Nb<sub>2</sub>SnO<sub>7</sub> (P2<sub>1</sub>/c) was studied in r2SCAN+rVV10, where its density equals 5.80 g/cm³, its energy above competing phases equals 2 meV/atom and its cohesive energy equals 6.33 eV/atom.
Within r2SCAN+SOC, MgCaSi (Pnma) (remark: The undoped crystal's own electrons and holes change the coefficient by 10 μV/K or more up to 10¹⁸ per cm³ at 300 K, up to 10¹⁹ at 600 K and up to 10²⁰ at 900 K, and the second set's often at heavier doping and lower temperature too. Those values, of which some even have their sign reversed, hang on the gap, and on giving electrons and holes the same relaxation time. r2SCAN usually makes a gap too narrow. HSE06 gives these bands a gap of 0.29 eV) is found to have a undoped Seebeck coefficient with scattering by density of states (300 K) of 242 μV/K, a undoped Seebeck coefficient with scattering by density of states (600 K) of 124 μV/K and a undoped Seebeck coefficient with scattering by density of states (900 K) of 81 μV/K.
Within DFT (r2SCAN), RuLaP (P2<sub>1</sub>3) (remark: elastically unstable) is found to have an elastic constant (C11) of 98.5 GPa, an elastic constant (C12) of 137 GPa and an elastic constant (C44) of 30.6 GPa.
AlSnMg<sub>6</sub> (P4/mmm) was studied in DFT (r2SCAN), where its density equals 2.841 g/cm³, its mean distance to the nearest neighbour equals 3.074 Å, its lattice constant a equals 4.406 Å, its lattice constant c equals 8.775 Å and its mean distance from the Sn site to its 12 nearest neighbours equals 3.145 Å.
AgCuMgGeO<sub>4</sub> (I-4) was studied in SevenNet-0 (machine-learned potential) (remark: doubtful: the cell and its end members may not have kept one structure), where its energy of mixing from MgAg2GeO4 and MgCu2GeO4 in the I-4 structure equals 4.947 meV/atom.
Within DFT (r2SCAN), PdNdP (P6<sub>3</sub>/mmc) is found to have a wavelength (dip in reflectance) of 430 nm and a reflectance (dip in reflectance) of 33 %.
Within r2SCAN+U, NbFeEuCaO<sub>6</sub> (F-43m) is found to have a Curie Weiss temperature of -101 K.
Within DFT (r2SCAN), Cd2ZnSeTe2 (Cm) is found to have an electron effective mass of 0.10 m_e.
Within r2SCAN+U, LaCrP<sub>2</sub>O<sub>8</sub> (P-3) is found to have a shear modulus of 60.4 GPa, a Young's modulus of 142 GPa, a Poisson ratio of 0.17, a density of 4.42 g/cm³, a hydrostatic bulk modulus of 66.7 GPa and a universal anisotropy index of 0.96.
Ga<sub>2</sub>ZrHf (I4<sub>1</sub>md) was studied in DFT (r2SCAN), where its reflectance (450 nm) equals 43 %, its reflectance (550 nm) equals 42 %, its reflectance (633 nm) equals 48 % and its reflectance (650 nm) equals 49 %.
Within r2SCAN+rVV10, Fm-3m ScSb(100) on P63cm YInO3(10-10) is found to have a shortest distance across of 1.91 Å and an interface dipole of 0.76 eV.
Within DFT (r2SCAN), MgWMo2N6 (R3m) is found to have a volume of 10 Å³/atom.
Within DFT (r2SCAN), MgGeB<sub>2</sub>O<sub>6</sub> (R-3) is found to have a static dielectric constant of 8.
Within TPSS, 3C-SiC (F-43m) is found to have a calculated smallest direct gap of 4.624 eV. In the lab, it shows a smallest direct gap of 6.0 eV (cubic, 300 K).
Within r2SCAN+rVV10, C6H22N4O16P4Zn4 (P-1) is found to have an energy above hull of 71 meV/atom, a cohesive energy of 4.38 eV/atom and a density of 2.74 g/cm³.
a-ZrTiO<sub>x</sub> (Zr:Ti = 95:5) was studied in r2SCAN+rVV10 (remark: a learned potential made the glass; this method failed its lab check; its conductivities tend to be low), where its Allen-Feldman thermal conductivity at 300 K equals 1.10 W/(m K) and its thermal diffusivity at 300 K equals 0.421 mm²/s.